Computed values

At the r²SCAN with spin–orbit coupling level, chalcopyrite Ga2AsP (space group I-42d) shows a split-off energy Δso of 0.21 eV, a SOC-induced valence-band spin splitting of 0.00 meV and a spin splitting ΔCB of 0.00 meV.